Computed values

DFT-HSE06 predicts that ordered K0.5Na1.5O (Pn-3m, No. 224) (remark: doubtful: it includes the strain energy of another functional's geometry) has an excess enthalpy over a mechanical mixture of Fm-3m Na2O and Fm-3m K2O of 84.77 meV/atom.